DFT results

| Compound | Symmetry | System | Theory | Remark | Theoretical largest spacing between adjacent energy levels near the Fermi level [eV] | Theoretical gap between the highest occupied and lowest unoccupied levels [eV] |
|---|---|---|---|---|---|---|
| orthorhombic In₇NP₃As₃ | Imm2 | - | HSE06 | - | 0.449 | 0.449 |
| tetragonal Mg₃BN₃ | P4/mmm | - | AM05 | - | 0.253 | 0.253 |
| monoclinic ordered In₀.₆Ga₀.₄Sb | Cm | - | HSE06 | - | 0.361 | 0.361 |
| trigonal Zn₆S₃Se₂Te | P3m1 | Li_Zn (site 4 of 6), 1 in 18 | r²SCAN | - | 1.386 | 0.000 |
| rhombohedral sodium iridium sulfide (NaIrS₂) | R-3m | Sb_S, 1 in 26 | r²SCAN | doubtful: the cells may be in different spin or electronic states, so their differences needn't come from the stated change | 1.267 | 0.000 |
| beta-Sr₂SiO₄ | P2₁/c | - | DSH | - | 8.093 | 8.093 |